First-principles data

antifluorite Li2S (Fm-3m) was studied in MACE-MPA-0 (machine-learned potential), where its aggregate compressional wave velocity VP equals 7.044 km s⁻¹, its shear sound speed (polycrystalline) equals 4.414 km s⁻¹ and its Debye temperature derived from elastic moduli equals 578.2 K.
ZrWV4 (F-43m) was studied in MACE-MPA-0 (machine-learned potential), where its aggregate compressional wave velocity VP equals 5.631 km s⁻¹, its shear sound speed (polycrystalline) equals 2.649 km s⁻¹ and its Debye temperature derived from elastic moduli equals 357.5 K.